DFT results

Ti4GeN3 (No. 194) / r2SCAN meta-GGA (remark: without LO-TO splitting) / top zone-centre optical mode 576 cm^-1
SnInSb (No. 186) / PET-OMAD-S (machine-learned potential) (remark: without LO-TO splitting) / top zone-centre optical mode 129 cm^-1
Ba2I3Br (P-3m1) / SevenNet-0 (machine-learned potential) (remark: without LO-TO splitting) / top zone-centre optical mode 106 cm^-1
AlGa2As3 (No. 119) / DFT-LDA (remark: without LO-TO splitting) / top zone-centre optical mode 382 cm^-1
rock-salt YSe (Fm-3m) / DFT (PBEsol) (remark: without LO-TO splitting) / top zone-centre optical mode 213 cm^-1
Ag2GeO2F2 (No. 12) / r2SCAN meta-GGA (remark: has imaginary modes; without LO-TO splitting) / top zone-centre optical mode 654 cm^-1
LaBaTe4 (No. 12) / r2SCAN+rVV10 (remark: without LO-TO splitting) / top zone-centre optical mode 181 cm^-1
MgBaOPo (No. 186) / HSE06 hybrid DFT (remark: without LO-TO splitting) / top zone-centre optical mode 636 cm^-1